Formula	Space group	Functional	Result
NaCaAg2	Fm-3m, No. 225	DFT-r2SCAN	unit cell volume 377.1 Å³; number of formula units Z 4; volume per atom 23.57 Å³
Ni6CuAu5	Pmm2, No. 25	PET-OMat-S (machine-learned potential)	unit cell volume 188.6 Å³; number of formula units Z 1
hcp scandium	-	DFT-r2SCAN	unit cell volume (2 atoms) 50.00 Å³
Ta2ReRu	Fm-3m, No. 225	DFT-PBE	unit cell volume 258.7 Å³; number of atoms in the cell 16; volume per atom 16.17 Å³
InSbSe	Pm, No. 6	r2SCAN+D3(BJ)	unit cell volume (Z = 2) 200.9 Å³
Cs2FeF6	I4/mmm, No. 139	DFT-PBE	unit cell volume 387.2 Å³; number of formula units Z 2
3R-molybdenum sulfide selenide	R3m, No. 160	PBE+D3(BJ)	unit cell volume (hexagonal axes) 164.8 Å³; number of formula units Z 3
C14H8N4S2	P21/c, No. 14	r2SCAN+rVV10	unit cell volume (56 atoms) 590.2 Å³
Ba2BiNbO6	P4/mmm, No. 123	WC	unit cell volume (Z = 1) 157.4 Å³
Ti3MoC4	R-3m	DFT-HSE06	unit cell volume (hexagonal axes) 239.2 Å³; number of atoms in the cell 24
RuGeSi	P-62m, No. 189	PET-OMat-S (machine-learned potential)	unit cell volume (9 atoms) 133.9 Å³
Pd7PbP2	I4/mmm, No. 139	DFT-r2SCAN	unit cell volume 318.8 Å³; number of formula units Z 2
Re3As2S3	P-62m	DFT-PBE	unit cell volume 130.8 Å³; number of atoms in the cell 8
LiAuI4	C2/c	r2SCAN+rVV10	unit cell volume (Z = 4) 844.1 Å³; volume per atom 35.17 Å³
Ag2Ga4As2Se3S	C2, No. 5	PET-OMat-S (machine-learned potential)	unit cell volume 590.4 Å³; number of atoms in the cell 24
Ta2CSn	R-3m, No. 166	optB86b-vdW	unit cell volume (hexagonal axes) 189.9 Å³; number of atoms in the cell 12
Sc4Mg2Zr	Cmmm	DFT-r2SCAN	unit cell volume (14 atoms) 343.4 Å³
Pd5Ag4Zn	P4/mmm, No. 123	PET-OMAD-S (machine-learned potential)	unit cell volume 151.7 Å³; number of atoms in the cell 10
Ag2HgSn	F-43m, No. 216	revPBE	unit cell volume 358.8 Å³; number of atoms in the cell 16; volume per atom 22.43 Å³
Tl2HgSiSe4	I-42m, No. 121	DFT-r2SCAN	unit cell volume 443.5 Å³; number of formula units Z 2
rock-salt hafnium nitride	-	PET-MAD-S 1.6 (machine-learned potential)	unit cell volume (8 atoms) 92.95 Å³
Na2CaSb2	P4/mbm, No. 127	r2SCAN+rVV10	unit cell volume 308.6 Å³; number of atoms in the cell 10
BaYAgSe3	Cmcm, No. 63	DFT-HSE06	unit cell volume (Z = 4) 652.3 Å³; volume per atom 27.18 Å³
Mg2Au3Cu	Cmmm	PET-MAD-S 1.6 (machine-learned potential)	unit cell volume (Z = 4) 396.3 Å³; volume per atom 16.51 Å³